Computed values

r2SCAN + spin-orbit coupling gives holes in TlInS2-III (P63/mmc) (remark: The undoped crystal's own electrons and holes change the coefficient by 10 μV/K or more up to 10¹⁸ per cm³ at 600 K and up to 10¹⁹ at 900 K, and the second set's often at heavier doping and lower temperature too. Those values hang on the gap, and on giving electrons and holes the same relaxation time. r2SCAN usually makes a gap too narrow. HSE06 gives these bands a gap of 0.82 eV) a Seebeck coefficient (1e+18 cm⁻³ doping, 600 K) of 450 μV/K, a Seebeck coefficient (1e+19 cm⁻³ doping, 600 K) of 357 μV/K and a Seebeck coefficient (1e+20 cm⁻³ doping, 600 K) of 169 μV/K.